Mg5RhCu4 (space group P4/mmm, no. 123) by r2SCAN => energy above the hull (EAH) 61 meV per atom, cohesive energy (E_coh) 3.11 eV per atom, DOS(EF) 0.29 per eV per atom, unrenormalized Sommerfeld coefficient γ0 6.9 mJ/(mol K²), crystal density 5.26 g/cm^3
Y8In2Ga (space group C2/m) by r2SCAN => energy above the hull (EAH) 78 meV per atom, cohesive energy (E_coh) 4.04 eV per atom, DOS(EF) 0.89 per eV per atom, unrenormalized Sommerfeld coefficient γ0 23.0 mJ/(mol K²), crystal density 5.24 g/cm^3
La2Ni2Cu3 (space group C2/m, no. 12) by r2SCAN => energy above the hull (EAH) 28 meV per atom, cohesive energy (E_coh) 4.32 eV per atom, DOS(EF) 0.40 per eV per atom, unrenormalized Sommerfeld coefficient γ0 6.51 mJ/(mol K²), crystal density 7.89 g/cm^3
Cr5P3 (space group I4/mcm, no. 140) by r2SCAN => energy above the hull (EAH) 103 meV per atom, cohesive energy (E_coh) 3.79 eV per atom, DOS(EF) 0.71 per eV per atom, unrenormalized Sommerfeld coefficient γ0 13.36 mJ/(mol K²), crystal density 6.08 g/cm^3
Sc3Pd2Si4 (space group C2/m) by r2SCAN => energy above the hull (EAH) 45 meV per atom, cohesive energy (E_coh) 5.21 eV per atom, DOS(EF) 0.34 per eV per atom, unrenormalized Sommerfeld coefficient γ0 7.20 mJ/(mol K²), crystal density 5.05 g/cm^3
ScPdGa2 (space group Pnma) by r2SCAN => energy above the hull (EAH) 9 meV per atom, cohesive energy (E_coh) 4.24 eV per atom, DOS(EF) 0.36 per eV per atom, unrenormalized Sommerfeld coefficient γ0 3.36 mJ/(mol K²), crystal density 7.22 g/cm^3
Hf4Cr2In5 (space group P2/m, no. 10) by r2SCAN => energy above the hull (EAH) 88 meV per atom, cohesive energy (E_coh) 4.16 eV per atom, DOS(EF) 0.35 per eV per atom, unrenormalized Sommerfeld coefficient γ0 9.1 mJ/(mol K²), crystal density 10.08 g/cm^3, formation enthalpy with spin-orbit coupling -0.125 eV per atom
Nb3Mn (space group Cmcm, no. 63) by r2SCAN => energy above the hull (EAH) 75 meV per atom, cohesive energy (E_coh) 5.57 eV per atom, DOS(EF) 0.87 per eV per atom, unrenormalized Sommerfeld coefficient γ0 8.16 mJ/(mol K²), crystal density 8.25 g/cm^3
YFe4P12 (space group Im-3) by r2SCAN => energy above the hull (EAH) 31 meV per atom, cohesive energy (E_coh) 4.27 eV per atom, DOS(EF) 0.37 per eV per atom, unrenormalized Sommerfeld coefficient γ0 15.0 mJ/(mol K²), crystal density 4.87 g/cm^3; vs experiment: Sommerfeld coefficient = 27 mJ/(mol K²) (filled skutterudite)
ScTi3 (space group Pmmn, no. 59) by r2SCAN => energy above the hull (EAH) 72 meV per atom, cohesive energy (E_coh) 4.45 eV per atom, DOS(EF) 0.90 per eV per atom, unrenormalized Sommerfeld coefficient γ0 8.48 mJ/(mol K²), crystal density 4.13 g/cm^3
Ba2Zn2Sn (space group Cmmm, no. 65) by r2SCAN => energy above the hull (EAH) 148 meV per atom, cohesive energy (E_coh) 2.45 eV per atom, DOS(EF) 0.49 per eV per atom, unrenormalized Sommerfeld coefficient γ0 5.75 mJ/(mol K²), crystal density 5.58 g/cm^3, formation enthalpy with spin-orbit coupling -0.393 eV per atom
Y5RuSn2 (space group Pnma, no. 62) by r2SCAN => energy above the hull (EAH) 0.0 meV per atom, cohesive energy (E_coh) 4.87 eV per atom, DOS(EF) 0.71 per eV per atom, unrenormalized Sommerfeld coefficient γ0 13.36 mJ/(mol K²), crystal density 6.00 g/cm^3, formation enthalpy with spin-orbit coupling -0.693 eV per atom
ordered CaGa0.5Al3.5 (space group P4mm, no. 99) by r2SCAN => energy above the hull (EAH) 0.0 meV per atom, cohesive energy (E_coh) 3.48 eV per atom, DOS(EF) 0.30 per eV per atom, unrenormalized Sommerfeld coefficient γ0 3.50 mJ/(mol K²), crystal density 2.72 g/cm^3
CoZn13 (space group C2/m) by r2SCAN => energy above the hull (EAH) 0.0 meV per atom, cohesive energy (E_coh) 1.75 eV per atom, DOS(EF) 0.18 per eV per atom, unrenormalized Sommerfeld coefficient γ0 6.0 mJ/(mol K²), crystal density 7.81 g/cm^3
Ca2MgCu4 (space group I4/mcm) by r2SCAN => energy above the hull (EAH) 71 meV per atom, cohesive energy (E_coh) 3.11 eV per atom, DOS(EF) 0.37 per eV per atom, unrenormalized Sommerfeld coefficient γ0 6.16 mJ/(mol K²), crystal density 4.16 g/cm^3
Co14NiPd (space group Amm2, no. 38) by r2SCAN => energy above the hull (EAH) 47 meV per atom, cohesive energy (E_coh) 4.64 eV per atom, DOS(EF) 0.82 per eV per atom, unrenormalized Sommerfeld coefficient γ0 30.7 mJ/(mol K²), crystal density 9.38 g/cm^3